Calculated properties

1. MgRhCo2C (P4/mmm, tetragonal): PBEsol+DMFT Sommerfeld constant 21.705 mJ/(mol K²)
2. PtMo2Se4Te2 (P3m1, trigonal): PBEsol+DMFT Sommerfeld constant 8.172 mJ/(mol K²)
3. Co4NiCu3 (R-3m, rhombohedral), -0.5% biaxial strain parallel to (10-10): PBEsol+DMFT Sommerfeld constant 128.56 mJ/(mol K²)
4. LaFe2PN (Cmcm): PBEsol+DMFT Sommerfeld constant 13.255 mJ/(mol K²)
5. PtCo2Pd (P4mm, tetragonal): PBEsol+DMFT Sommerfeld constant 98.52 mJ/(mol K²)
6. B2 VRu: PBEsol+DMFT Sommerfeld constant 9.950 mJ/(mol K²)
7. NbGeO4 (Cmmm), +1% biaxial strain in the (001) plane: PBEsol+DMFT Sommerfeld constant 4.776 mJ/(mol K²)
8. CaNiSi2 (Cmcm, orthorhombic), (001)-oriented surface, 5.8 Å thin film: PBEsol+DMFT Sommerfeld constant 6.856 mJ/(mol K²)
9. CoPd3 (Pmmn), on the lattice of CoNi3: PBEsol+DMFT Sommerfeld constant 53.16 mJ/(mol K²)
10. MnW5Si2 (P-4m2): PBEsol+DMFT Sommerfeld constant 11.248 mJ/(mol K²)
11. RuWCo2 (Pmm2, orthorhombic), (3,3) superlattice: PBEsol+DMFT Sommerfeld constant 13.972 mJ/(mol K²)
12. NiSbSe4 (C2/m, monoclinic), at 2 GPa: PBEsol+DMFT Sommerfeld constant 11.922 mJ/(mol K²)
13. CoPd2Pt4 (R3m): PBEsol+DMFT Sommerfeld constant 76.86 mJ/(mol K²)
14. Sn3PdNi12 (P4/mmm): PBEsol+DMFT Sommerfeld constant 67.01 mJ/(mol K²)
15. Ir2Ru (Immm): PBEsol+DMFT Sommerfeld constant 6.858 mJ/(mol K²)
16. CoAl6Ge2 (P-6, hexagonal), under uniaxial strain of -4.5% in the [11-20] direction, other dimensions fixed: PBEsol+DMFT Sommerfeld constant 7.011 mJ/(mol K²)